At the r²SCAN level, Ba₃C₅F₂La₂O₁₅ (C2/m, monoclinic) shows a one-dimensional r.m.s. amplitude of vibration of barium atoms at 298 K of 0.096 Å, a one-dimensional r.m.s. amplitude of vibration of lanthanum atoms at 298 K of 0.076 Å, a one-dimensional r.m.s. amplitude of vibration of carbon atoms at 298 K of 0.087 Å, a one-dimensional r.m.s. amplitude of vibration of oxygen atoms at 298 K of 0.111 Å and a one-dimensional r.m.s. amplitude of vibration of fluorine atoms at 298 K of 0.128 Å. According to r²SCAN, N₃Y₄ (R3̄m, rhombohedral) has a λ⟨ω²⟩ of 284 meV² and an α²F-weighted log-average phonon energy from r2SCAN, including any correction for SOC of 30.4 meV. At the r²SCAN+rVV10 with HSE06 band edges level, fluorine at the tellurium position (F_Te) in AgInTe₄Zn₂ (I4̄2m, tetragonal) (in the growth that favours it most) shows a formation energy at the VBM for charge state +1 of 1.07 eV, a formation energy at the VBM for charge state 0 of 2.16 eV and a formation energy at the VBM for charge state -1 of 2.49 eV. At the HSE06 level, a substitutionally disordered alloy of Cu₂MgSiSe₀.₄₁₇S₃.₅₈₃ (Pmn2₁, orthorhombic) shows a band gap from the valence band maximum to the conduction band edge near k = (0, 0, 0.39) of 3.19 eV, an energy gap to the conduction band edge at the zone-boundary point k = (0, 0.5, 0) of 3.31 eV and a band gap from the valence band maximum to the conduction band edge near k = (0, 0, 0.22) of 3.36 eV. According to r²SCAN, CeMgP₂Pd₅ (P4/mmm, tetragonal) has a saturation magnetisation μ_0M_s of 0.078 T and a spin polarisation at the Fermi level of 9 %. At the r²SCAN level, Al₂Ga₃Y (C2/c, monoclinic) shows an Y 4d partial density of states at the Fermi level per eV per Y atom of 0.32, a Ga 4s partial density of states at the Fermi level per eV per Ga atom of 0.044, a Ga 4p partial density of states at the Fermi level per eV per Ga atom of 0.15 and an Al 3p partial density of states at the Fermi level per eV per Al atom of 0.19. According to r²SCAN+rVV10, CeIN (P4/nmm, tetragonal) has a minimum Ce–N interatomic distance of 2.28 Å and a minimum Ce–I interatomic distance of 3.42 Å. At the r²SCAN + spin-orbit coupling level, Ba3RhO5 (P4/mbm) shows a net spin magnetization of 0.22 T. According to r²SCAN, AsFe₂₄S₂₀Se₃ (Cmm2, orthorhombic) has a theoretical energy band gap of 0.00 eV. According to r²SCAN+rVV10, TlUTe2Cl (P21/m) has a minimum U–Cl interatomic distance of 2.55 Å, a minimum U–Te interatomic distance of 3.02 Å and a minimum Tl–Te interatomic distance of 3.34 Å. According to PBEsol, GaIr₂Ti (Fm3̄m, cubic) (on the lattice of Ir2ZnGa) has a N(E) within ~0.2 eV of E_F of 1.279 states/eV per atom and a ⟨v_F⟩ of 1.968 10⁵ m/s. According to SevenNet-l3i5+D3(BJ) (machine-learned potential), Mg3CdO4 (P3m1) has a frequency of the lowest Γ-point optical mode (negative values denote imaginary frequencies) of 57.97 cm-1. At the HSEsol level, L10 AuCu (P4/mmm) shows a frequency of the lowest Γ-point optical mode (negative values denote imaginary frequencies) of 144.7 cm-1. According to r²SCAN+rVV10, Ag₂KNbSe₄ (Ama2, orthorhombic) has a density ρ of 4.75 g cm⁻³, an energy relative to the most stable decomposition products of 21 meV/atom and a cohesive energy of 3.84 eV per atom. At the r²SCAN+rVV10 level, Br₆CaCs₂Ge (Fm3̄m, cubic) shows a zz component of the Cs electric-field-gradient tensor in its principal axis system of 0.00 ×10²¹ V/m², a zz component of the Ca electric-field-gradient tensor in its principal axis system of 0.00 ×10²¹ V/m², a zz component of the Ge electric-field-gradient tensor in its principal axis system of 0.00 ×10²¹ V/m², a zz component of the Br electric-field-gradient tensor in its principal axis system of 17.6 ×10²¹ V/m², an EFG asymmetry parameter η at the Br site of 0.00 and an abs(C_Q) for Br of 131 MHz. At the r²SCAN level, Cd₄F₆O (P4₂/nmc, tetragonal) shows a VB1–VB2 splitting of 0.00 eV.